We ran DFT (r2SCAN) on Li3ScF6 (P-3c1) and found that its hull distance is 9 meV atom⁻¹, its cohesive energy (E_coh) is 5.01 eV atom⁻¹ and its crystallographic density Dx is 2.89 g/cm³.
We ran r2SCAN+rVV10 on the cesium strontium magnesium arsenide Cs₂SrMgAs₂ (P4̄m2) and found that its hull distance is 57 meV atom⁻¹, its cohesive energy (E_coh) is 2.79 eV atom⁻¹ and its crystallographic density Dx is 4.14 g/cm³.